Computed values

When a (100) slab of CaPd4Ag in F-43m (terminated by a half layer of Ag, with 2 Pd beneath) is calculated with r2SCAN, the outer atoms move out from slab middle (Ag) is -0.43 Å. We ran r2SCAN on a (20-1) slab of monoclinic Cr3Se4 in C2/m (Se-terminated, with Cr beneath) and found that its outer atoms move out from slab middle (Se) is 0.00 Å. We ran r2SCAN+U on RbMn3AlO8 in Cm and found that its distance to the next valence band of its spin is 0.11 eV. We ran r2SCAN on a-Ni–Mo–Si (56 at.% Ni, 21 at.% Mo and 23 at.% Si) (remark: a learned potential made the glass) and found that its harmonic heat capacity (100 K) is 0.212 J/(g K), its harmonic heat capacity (150 K) is 0.292 J/(g K), its harmonic heat capacity (200 K) is 0.336 J/(g K), its harmonic heat capacity (250 K) is 0.362 J/(g K), its harmonic heat capacity (300 K) is 0.377 J/(g K) and its harmonic heat capacity (400 K) is 0.395 J/(g K).